Calculated properties

According to r2SCAN meta-GGA, Zr2CoCuSn2 (space group I-42d, no. 122) has a magnetic moment of 0.00 μB per formula unit.
According to r²SCAN+U, Zr2MoO6 (space group P-1, no. 2) (remark: the magnetic order is undecided) has a magnetic moment of 2.00 μB per formula unit.
At the r²SCAN+U level, CrGeO4 (space group I4_1md, no. 109) shows a magnetic moment of 2.00 μB per formula unit.
At the HSE06 hybrid DFT level, Gd3O(CO3)3(OH) (space group P31c, no. 159) (remark: the magnetic order is undecided) shows a magnetic moment of 0.00 μB per formula unit.
At the r2SCAN meta-GGA level, PdCu4ZnSb (space group P4/nmm, no. 129) shows a magnetic moment of 0.00 μB per formula unit.
At the r2SCAN meta-GGA level, Mg2RhPt (space group Fm-3m) shows a magnetic moment of 0.00 μB per formula unit.
At the r2SCAN meta-GGA level, ScPt2B2C (space group I4/mmm, no. 139) shows a magnetic moment of 0.00 μB per formula unit.
According to r²SCAN+U, NaV2O4 (space group Pmmn) (remark: the magnetic order is undecided) has a magnetic moment of 3.00 μB per formula unit.
At the r²SCAN+rVV10 level, Bi2In3S7 (space group Cmc2_1, no. 36) shows a magnetic moment of 0.00 μB per formula unit.
According to r2SCAN meta-GGA, La2MnPd3Sn4 (space group P-4m2, no. 115) has a magnetic moment of 0.00 μB per formula unit.
At the r2SCAN meta-GGA level, NaSrCaInO4 (space group P2/m, no. 10) shows a magnetic moment of 0.00 μB per formula unit.
At the r2SCAN meta-GGA level, Gd3AlO (space group P4/mbm, no. 127) shows a magnetic moment of 22.71 μB per formula unit.